Calculated properties

Ba2ZnAs2 in Ibam
functional: r2SCAN+rVV10
unit-cell volume (Z = 4): 604.0 Å³

CoPt5 in Cmmm
functional: PBEsol
unit-cell volume (12 atoms): 172.6 Å³
volume per atom: 14.38 Å³